Computed values

Within DFT-r2SCAN, LaHfNbO6 [P-31c] is found to have a unit cell volume (Z = 2) of 257.8 Å³ and a volume per atom of 14.32 Å³.